Computed values

| Crystal | Space group | Theory | Result |
|---|---|---|---|
| Pb2SO | Pmma | r2SCAN meta-GGA | volume of the unit cell (Z = 2) 173.9 Å³; volume per atom 21.74 Å³ |
| β-sodium disulfide | - | DFT (PBE) | volume of the unit cell 180.8 Å³; number of atoms in the cell 8 |
| WTaAl10 | P312 | r²SCAN+rVV10 | cell volume V 184.7 Å³; number of atoms in the cell 12 |
| ZrIrAl5 | P4/mmm | r2SCAN meta-GGA | volume of the conventional unit cell 118.9 Å³; number of formula units Z 1 |
| K2AuI5 | C2/m | r2SCAN meta-GGA | volume of the conventional unit cell 689.3 Å³; number of formula units Z 2 |
| Rh3CuAl4 | P4/mmm | HSE06 hybrid DFT | unit cell volume (Z = 1) 105.0 Å³ |
| Ru2NiSn | P4/mmm | HISS | conventional cell volume 55.55 Å³; number of atoms in the cell 4 |
| NbVC2 | P-6m2 | r2SCAN meta-GGA | unit cell volume (Z = 1) 47.79 Å³; volume per atom 11.95 Å³ |
| Zr2Pt2GaAs | I-42d | DFT (PBEsol) | volume of the conventional unit cell 463.9 Å³; number of atoms in the cell 24 |
| copper(I) oxide (Cu2O) | Pn-3m | DFT (PBE) | volume of the unit cell 80.15 Å³; number of formula units Z 2 |
| Ca2LaNbO6 | P4/mmm | BLYP | conventional cell volume 166.5 Å³; number of atoms in the cell 10; volume per atom 16.65 Å³ |
| Ti4AgGaC2 | P63/mmc | r2SCAN meta-GGA | cell volume V 221.9 Å³; number of atoms in the cell 16 |